Computed values

With r2SCAN+rVV10, we obtain for La2SnAs4 [P-4m2] a mean interband ε2 from 800 to 2500 nm of 30. With r²SCAN, we obtain for La4AgGa [P4/mcc] a width of hyperbolic range of 0.00 eV and a mean interband ε2 from 800 to 2500 nm of 57. Calculations on Ir3In2S2 [R-3m] with r²SCAN yield a bulk modulus of 130 GPa. Calculations on Gd2Mn2C3 [C2/m] with r2SCAN+DMFT at 600 K with a fixed double counting, paramagnetic, with an assumed rate for phonons (remark: with mostly assumed scattering) yield a resistivity at 600 K by DMFT of 104 μΩ cm and a paramagnet's Seebeck coefficient at 600 K by DMFT of -4 μV/K.